{"formula": "HfTa5C4", "sg": "C2/m", "xc": "DFT (r2SCAN)", "net magnetic moment [μB/formula unit]": 0.00}
{"formula": "Mg3VO4", "sg": "Cmmm", "xc": "hybrid DFT (HSE06)", "net magnetic moment [μB/formula unit]": 0.00}
{"formula": "TlZnO(AsO4)", "sg": "Pnnm", "xc": "DFT (r2SCAN)", "net magnetic moment [μB/formula unit]": 0.00}
{"formula": "CoMnAs2O6", "sg": "C2/c", "xc": "r²SCAN+U", "remark": "the magnetic order is undecided", "net magnetic moment [μB/formula unit]": 6.0}
{"formula": "Mn13Si3", "sg": "P4mm", "xc": "DFT (r2SCAN)", "net magnetic moment [μB/formula unit]": 0.00}
{"formula": "UFeAs2", "sg": "P4/nmm", "xc": "DFT (r2SCAN)", "net magnetic moment [μB/formula unit]": 0.00}
{"formula": "Ti3Co3Si2Ge", "sg": "P-6", "xc": "DFT-PBE", "net magnetic moment [μB/formula unit]": 0.43}
{"formula": "Mn4BiSb3", "sg": "Pmm2", "xc": "DFT (r2SCAN)", "net magnetic moment [μB/formula unit]": 15.15}